Calculated properties

| Crystal | Symmetry | Functional | Fermi-level density of states g(E$_F$) in the presence of SOC [per eV per atom] | E$_{coh}$ with spin-orbit coupling [eV/atom] |
|---|---|---|---|---|
| Fe$_3$Ta$_2$Ti | P4/mmm | r²SCAN | 0.58 | 5.69 |